Simulation summary

* intermetallic PtAgCu$_2$ (Fm$\bar{3}$m): TM unit cell volume (Z = 4) 216.7 Å³
* InSeS$_2$ (P1): LDA unit cell volume 193.5 Å³, number of atoms in the cell 8
* LiMgPdSb (F-43m): PBE unit cell volume (Z = 4) 285.8 Å³
* rubidium platinum arsenide Rb$_4$PtAs$_2$ (R$\bar{3}$m): PBEsol cell volume (hexagonal axes, Z = 3) 816.3 Å³, volume per atom 38.87 Å³
* Co(CO$_3$)F (P2/c): r²SCAN+U+rVV10 unit-cell volume (Z = 2) 121.3 Å³
* Pb$_2$Sn$_2$SSe$_3$ (Pmm2): r2SCAN unit cell volume 223.8 Å³, number of formula units Z 1, volume per atom 27.98 Å³
* C$_{30}$H$_{44}$P$_2$PtS$_2$ (P$\bar{1}$): r²SCAN+rVV10 unit cell volume 738.6 Å³, number of formula units Z 1
* MgSn$_3$C$_4$N$_8$ (R$\bar{3}$m): HSE06 volume of the unit cell (hexagonal axes) 713.5 Å³, number of formula units Z 3
* copper iron sulfide CuFe$_2$S$_3$ (Cc): r2SCAN cell volume (24 atoms) 450.2 Å³, volume per atom 18.76 Å³
* OsO$_4$ (osmium tetroxide) (C2/c): vdW-DF3-opt2 unit-cell volume 312.4 Å³, number of formula units Z 4
* cesium lithium fluoride CsLi$_2$F$_3$ (I4/mmm): AM05 cell volume V 165.1 Å³, number of formula units Z 2
* Ga$_3$Al$_2$N$_2$As$_3$ (I$\bar{4}$m2): PET-MAD-S 1.6 (machine-learned potential) conventional cell volume 345.9 Å³, number of formula units Z 2
* SrCaYBiO$_6$ (P$\bar{1}$): r2SCAN unit-cell volume 286.8 Å³, number of atoms in the cell 20
* zinc manganese indium sulfide ZnMnIn$_4$S$_8$ (Cm): r²SCAN+rVV10 conventional cell volume 647.1 Å³, number of formula units Z 2
* intermetallic TiCu$_2$Al (Pm$\bar{3}$m): PBEsol conventional cell volume 214.4 Å³, number of formula units Z 4, volume per atom 13.40 Å³
* GeSi2N4 (Cc): PET-OMAD-S (machine-learned potential) cell volume V 284.5 Å³, number of atoms in the cell 28, volume per atom 10.16 Å³